RbCrSe2 [R-3m, rhombohedral] by DFT (r2SCAN) → unit cell volume (hexagonal axes, Z = 3) 298.2 Å³
HgCd7In16Br32 [C2/m] by HSEsol → unit cell volume 3590 Å³, number of atoms in the cell 112